Ti6AuZn5 (Cmmm) / r2SCAN / number of electrons in occupied 3d states per Ti atom 3.1 / titanium 3d band centre (filled states only, Fermi level at zero) -1.47 eV / number of electrons in occupied 5d states per Au atom 9.5 / gold 5d band centre (filled states only, Fermi level at zero) -5.37 eV / number of electrons in occupied 3d states per Zn atom 9.9 / zinc 3d band centre (filled states only, Fermi level at zero) -7.24 eV
C2H10O3S (P21/c, monoclinic) / r2SCAN+rVV10 / number of electrons in occupied 2p states per C atom 3.4 / normalized first moment of the occupied C 2p projected density of states about the VBM -4.78 eV / number of electrons in occupied 1s states per H atom 0.5 / normalized first moment of the occupied H 1s projected density of states about the VBM -5.44 eV / number of electrons in occupied 2p states per O atom 5.0 / normalized first moment of the occupied O 2p projected density of states about the VBM -3.21 eV
Zr13Co2 (P-1, triclinic) / r2SCAN / number of electrons in occupied 4d states per Zr atom 3.1 / zirconium 4d band centre (filled states only, Fermi level at zero) -1.49 eV / number of electrons in occupied 3d states per Co atom 7.9 / cobalt 3d band centre (filled states only, Fermi level at zero) -2.04 eV
C24H38Si2 (P-1) / r2SCAN+rVV10 / number of electrons in occupied 3p states per Si atom 1.9 / normalized first moment of the occupied Si 3p projected density of states about the VBM -5.30 eV / number of electrons in occupied 2p states per C atom 3.3 / normalized first moment of the occupied C 2p projected density of states about the VBM -5.30 eV / number of electrons in occupied 1s states per H atom 0.6 / normalized first moment of the occupied H 1s projected density of states about the VBM -5.45 eV
TlGeCl2F (P21/m) / r2SCAN+rVV10 / number of electrons in occupied 4p states per Ge atom 1.2 / normalized first moment of the occupied Ge 4p projected density of states about the VBM -3.08 eV / number of electrons in occupied 3p states per Cl atom 5.4 / normalized first moment of the occupied Cl 3p projected density of states about the VBM -2.42 eV / number of electrons in occupied 2p states per F atom 5.6 / normalized first moment of the occupied F 2p projected density of states about the VBM -4.05 eV
Ta4AlC2As (P-6m2, hexagonal) / r2SCAN / number of electrons in occupied 4s states per As atom 1.5 / arsenic 4s band centre (filled states only, Fermi level at zero) -12.40 eV / number of electrons in occupied 4p states per As atom 3.6 / arsenic 4p band centre (filled states only, Fermi level at zero) -4.57 eV
CoCr2GeO6 (R3, rhombohedral) / r2SCAN+U / number of electrons in occupied 3d states per Co atom 7.2 / normalized first moment of the occupied Co 3d projected density of states about the VBM -2.59 eV / number of electrons in occupied 3d states per Cr atom 4.1 / normalized first moment of the occupied Cr 3d projected density of states about the VBM -2.25 eV / number of electrons in occupied 4s states per Ge atom 0.6 / normalized first moment of the occupied Ge 4s projected density of states about the VBM -8.11 eV
Bi4Cu4Se9 (Pnma) / r2SCAN / number of electrons in occupied 6s states per Bi atom 2.0 / normalized first moment of the occupied Bi 6s projected density of states about the VBM -10.97 eV / number of electrons in occupied 6p states per Bi atom 2.4 / number of electrons in occupied 3d states per Cu atom 9.8 / normalized first moment of the occupied Cu 3d projected density of states about the VBM -2.11 eV / number of electrons in occupied 4p states per Se atom 4.6
Rh2CrGe (Fm-3m, cubic) / r2SCAN / number of electrons in occupied 4p states per Ge atom 2.8 / germanium 4p band centre (filled states only, Fermi level at zero) -4.77 eV
lanthanum pentaphosphate (P1, triclinic) / r2SCAN / number of electrons in occupied 2p states per O atom 5.0 / normalized first moment of the occupied O 2p projected density of states about the VBM -2.98 eV
Ca2AcPaSb4 (P2/m, monoclinic) / r2SCAN+rVV10 / number of electrons in occupied 5s states per Sb atom 1.6 / normalized first moment of the occupied Sb 5s projected density of states about the VBM -8.48 eV / number of electrons in occupied 5p states per Sb atom 4.0 / normalized first moment of the occupied Sb 5p projected density of states about the VBM -1.64 eV
Pd8Zn2Se (Immm, orthorhombic) / r2SCAN / number of electrons in occupied 4d states per Pd atom 9.4 / palladium 4d band centre (filled states only, Fermi level at zero) -2.67 eV / number of electrons in occupied 3d states per Zn atom 10 / zinc 3d band centre (filled states only, Fermi level at zero) -6.97 eV / number of electrons in occupied 4p states per Se atom 4.2 / selenium 4p band centre (filled states only, Fermi level at zero) -5.72 eV